Crystal & Space group & Theory & Remark & Result \\
\hline
Zn$_{4}$NiY & R3m & WC & - & volume of the unit cell (hexagonal axes) 276.2 Å³; number of formula units Z 3 \\
SnInAu$_{2}$Sb$_{2}$ & R3m & PET-OMAD-S (machine-learned potential) & doubtful: it relaxed to a cell whose proportions differ from the given one's by over 8% & volume of the unit cell (hexagonal axes, 18 atoms) 450.7 Å³ \\
SnCu$_{2}$La$_{2}$ & Cmmm & DFT (LDA) & - & volume of the unit cell (10 atoms) 228.7 Å³ \\
Sc$_{2}$InN$_{3}$ & P$\bar{3}$m1 & DFT (PBE) & - & volume of the unit cell 71.64 Å³; number of atoms in the cell 6 \\
MgLa$_{5}$ & P$\bar{6}$2m & DFT (r2SCAN) & - & volume of the unit cell 208.6 Å³; number of formula units Z 1; volume per atom 34.76 Å³ \\
Pb$_{2}$Cd$_{4}$SSe$_{5}$ & P3m1 & DFT (PBEsol) & - & volume of the unit cell 363.9 Å³; number of formula units Z 1 \\
Zr$_{2}$Li$_{3}$KBr$_{12}$ & C2 & DFT (r2SCAN) & - & volume of the unit cell 1141 Å³; number of formula units Z 2; volume per atom 31.69 Å³ \\
AgBa$_{2}$SbO$_{6}$ & I4/m & hybrid DFT (HSE06) & - & volume of the unit cell (20 atoms) 290.2 Å³ \\
Sn$_{2}$Hf$_{5}$S$_{12}$ & P2/m & DFT (PBE) & - & volume of the unit cell (19 atoms) 651.9 Å³ \\
GaZnMg$_{4}$ & P4/mmm & SevenNet-0 (machine-learned potential) & - & volume of the unit cell 120.8 Å³; number of atoms in the cell 6 \\
MoWO$_{4}$ & Cmmm & DFT (LDA) & - & volume of the unit cell 128.4 Å³; number of formula units Z 2 \\
AlIn$_{2}$N$_{2}$Sb & P3m1 & AM05 & - & volume of the unit cell 228.4 Å³; number of formula units Z 2 \\
FeBaNaF$_{5}$ & I4/mmm & DFT (r2SCAN) & - & volume of the unit cell (Z = 4) 455.4 Å³ \\
GaB$_{2}$N$_{2}$P & P3m1 & DFT (LDA) & - & volume of the unit cell (Z = 1) 57.05 Å³ \\
CeB$_{3}$ & P2/m & DFT (PBE) & - & volume of the unit cell (Z = 4) 185.3 Å³ \\
Co$_{2}$V & P$\bar{3}$m1 & PET-OMat-S (machine-learned potential) & - & volume of the unit cell (3 atoms) 34.33 Å³; volume per atom 11.44 Å³ \\
RePt3O6 & Cmmm & DFT (PBEsol) & - & volume of the unit cell (Z = 2) 224.9 Å³ \\
NaLi2CrO4 & I-42m & DFT (r2SCAN) & - & volume of the unit cell (16 atoms) 179.5 Å³ \\
K2NiF4-type MgRb$_{2}$F$_{4}$ & - & PET-MAD-S 1.6 (machine-learned potential) & - & volume of the unit cell 226.1 Å³; number of atoms in the cell 14 \\
SnSi$_{5}$Ge$_{3}$C$_{3}$ & Pm & PET-MAD-S 1.6 (machine-learned potential) & - & volume of the unit cell 196.3 Å³; number of atoms in the cell 12 \\
BaSb$_{2}$ & P2$_{1}$/m & DFT (r2SCAN) & - & volume of the unit cell (Z = 2) 217.4 Å³ \\
CrB-type nickel monoboride & - & optB88-vdW & - & volume of the unit cell 65.12 Å³; number of atoms in the cell 8 \\
Sr2ZrTiO6 & P4/mmm & DFT (PBE) & - & volume of the unit cell (10 atoms) 134.5 Å³ \\
Ru$_{2}$SrBaO$_{6}$ & Fm$\bar{3}$m & DFT (PBEsol) & - & volume of the unit cell 490.8 Å³; number of formula units Z 4 \\